We ran DFT-r2SCAN on Sc4AuGa3 (space group P4/mmm) and found that its rigidity modulus is 37.4 GPa, its tensile modulus is 98.7 GPa, its Poisson's ratio (μ) is 0.32, its density ρ is 6.44 g/cm³, its K is 90.3 GPa and its universal elastic anisotropy index is 2.4.
When NaY2Al7C7 (space group P-3m1) is calculated with DFT-r2SCAN, the rigidity modulus is 107 GPa and the tensile modulus is 252 GPa.